Computed values

At the r2SCAN meta-GGA level, YSc₂Ni₃ in P4/mmm, #123 shows a bulk modulus B of 106 GPa. According to r2SCAN meta-GGA, Au₄InSn₂Bi in I4/mmm, #139 has a dNN(Au–In) of 2.76 Å, a dNN(Au–Sn) of 2.86 Å and a dNN(Au–Bi) of 2.88 Å. According to r²SCAN+rVV10, Cc Cu2GeS3(010) on F-43m InSb(110) has a work of interfacial separation of 0.543 J/m², a minimum atom–atom distance between film and substrate of 2.51 Å and a dipole-induced potential shift at the interface of 0.671 eV. According to r2SCAN meta-GGA, Nb₆Mn₅Ru in Immm, #71 has a ρλ product along the least favorable axis of 14.7 ×10⁻¹⁶ Ω m². According to HSE06 hybrid DFT, interstitial carbon in amorphous Al₂SiO₅ (mean over sites) (remark: this method failed its lab check; a learned potential made the glass; HSE06 spreads holes too much in silica) has an E(+/2+) - E_VBM of 3.20 eV, an E_CBM - E(+/2+) of 2.53 eV, an E(0/+) - E_VBM of 2.51 eV, an E_CBM - E(0/+) of 3.23 eV, an E(−/0) - E_VBM of 3.93 eV and an E_CBM - E(−/0) of 1.81 eV. At the r2SCAN meta-GGA level, V₃WFe₂ in P4/mmm, #123 (remark: doubtful) shows a magnetic moment of 0.25 μ_B/atom. According to r2SCAN meta-GGA, a (0 1 0) slab of Ga₂AlPAs₂ in Imm2, #44 (17.8 Å film) has a surface energy of 0.71 J/m². At the r2SCAN meta-GGA level, BaPdAl₉ in P6₃/mmc, #194 shows a g(EF) of 0.28 per eV per atom.